Q: What does r²SCAN give for Hf2Nb3Cu2 (space group #129)?
A: The unit cell volume (Z = 2) is 241.9 Å³.

Q: What does r²SCAN give for CsNaPd4As4 (space group C2/m)?
A: The unit cell volume is 469.2 Å³ and the number of formula units Z is 2.

Q: What does r²SCAN give for cubic CdO2 (space group Pa-3)?
A: The unit cell volume (12 atoms) is 150.0 Å³.

Q: What does r²SCAN give for Ti4Ir2Pt3 (space group C2/m)?
A: The unit cell volume is 272.5 Å³ and the number of formula units Z is 2.

Q: What does HSE06 give for Cu2HgSnSe2Te2 (space group C2)?
A: The unit cell volume is 441.5 Å³ and the number of atoms in the cell is 16.

Task: estimate the PBEsol result for LuScTa2Se8 (space group #8).
Answer: unit cell volume (24 atoms) 632.9 Å³ and volume per atom 26.37 Å³

Task: estimate the HSE06 result for Ca2CdSb2 (space group Cmc21).
Answer: unit cell volume 602.4 Å³, number of formula units Z 4 and volume per atom 30.12 Å³

Q: What does r²SCAN give for Ni2RhB (space group Pnma)?
A: The unit cell volume (16 atoms) is 160.6 Å³.

Task: estimate the PBE+D3(BJ) result for ZrTiTe4 (space group C2/m).
Answer: unit cell volume (12 atoms) 321.9 Å³ and volume per atom 26.83 Å³

Q: What does HSE06 give for CoSc3N (space group Pm-3m)?
A: The unit cell volume is 84.47 Å³ and the number of formula units Z is 1.

Task: estimate the PBEsol result for Ti4PdAu (space group #123).
Answer: unit cell volume (Z = 1) 96.49 Å³ and volume per atom 16.08 Å³

Task: estimate the r²SCAN result for ScVC2 (space group #166).
Answer: unit cell volume (hexagonal axes) 125.3 Å³ and number of formula units Z 3

Q: What does r²SCAN give for Pb3SnS2Se2 (space group #12)?
A: The unit cell volume is 439.8 Å³ and the number of formula units Z is 2.

Q: What does LAK give for Al3N2As (space group #156)?
A: The unit cell volume (6 atoms) is 84.03 Å³.

Q: What does r²SCAN give for Nb2Al3 (space group #43)?
A: The unit cell volume is 650.4 Å³, the number of formula units Z is 8 and the volume per atom is 16.26 Å³.

Q: What does PBE give for BaAl2HfO6 (space group Imm2)?
A: The unit cell volume (20 atoms) is 225.7 Å³.

Q: What does r²SCAN give for Bi2TeS2 (space group #156)?
A: The unit cell volume (Z = 1) is 151.6 Å³.

Task: estimate the r²SCAN result for CuNbO3F (space group P-1).
Answer: unit cell volume 138.7 Å³, number of formula units Z 2 and volume per atom 11.56 Å³

Task: estimate the r²SCAN result for Sc3NiAlSi4 (space group #65).
Answer: unit cell volume 605.2 Å³ and number of atoms in the cell 36

Task: estimate the r²SCAN result for HfTa2Al4 (space group #139).
Answer: unit cell volume 241.3 Å³ and number of atoms in the cell 14

Q: What does r²SCAN give for BaRhPd2In4 (space group R-3m)?
A: The unit cell volume (hexagonal axes) is 557.8 Å³ and the number of formula units Z is 3.

Task: estimate the HISS result for Mg2CdHg2Te5 (space group R3m).
Answer: unit cell volume (hexagonal axes) 1026 Å³, number of formula units Z 3 and volume per atom 34.22 Å³

Task: estimate the LDA result for Ag7Cu (space group Fmmm).
Answer: unit cell volume 495.2 Å³, number of atoms in the cell 32 and volume per atom 15.47 Å³

Q: What does HSE06 give for Y3O2NS (space group #194)?
A: The unit cell volume (14 atoms) is 234.2 Å³.

Q: What does r²SCAN give for Pd2PtTl3 (space group #164)?
A: The unit cell volume (6 atoms) is 115.8 Å³.

Task: estimate the HSE06 result for In2SeMoO8 (space group #65).
Answer: unit cell volume (24 atoms) 285.4 Å³

Task: estimate the r²SCAN result for KIrS2 (space group #164).
Answer: unit cell volume (4 atoms) 81.34 Å³

Task: estimate the SevenNet-0 (machine-learned potential) result for Pd9CuSn2 (space group #123).
Answer: unit cell volume 192.2 Å³ and number of formula units Z 1

Task: estimate the PBEsol result for AgTl5 (space group I4/mcm).
Answer: unit cell volume (24 atoms) 657.1 Å³

Task: estimate the r2SCAN+rVV10 result for Nb4P3N (space group P63/mmc).
Answer: unit cell volume (Z = 10) 1165 Å³

Q: What does PBEsol give for Ge3Si2C3 (space group #42)?
A: The unit cell volume (Z = 4) is 429.3 Å³.

Task: estimate the r2SCAN+rVV10 result for CdMoTe2 (space group #8).
Answer: unit cell volume 1460 Å³ and number of atoms in the cell 48